Computed values

DFT-r2SCAN gives Zn4P6N12S (I-43m, cubic) (at T = 300 K) a lattice thermal conductivity κ_l in the absence of isotopic disorder of 30 W/(m K), a constant-volume heat capacity of 2.08 MJ/(m³ K), a heat-capacity-weighted anharmonic linewidth (% of frequency) of 0.77 and a third-order force as a percentage of the second-order force for classical thermal displacements of 12.
DFT-r2SCAN predicts that cubic Mg3As2 (Ia-3, cubic) (at T = 300 K) has a lattice thermal conductivity κ_l in the absence of isotopic disorder of 5.1 W/(m K), a constant-volume heat capacity of 1.61 MJ/(m³ K), a heat-capacity-weighted anharmonic linewidth (% of frequency) of 1.1 and a third-order force as a percentage of the second-order force for classical thermal displacements of 20.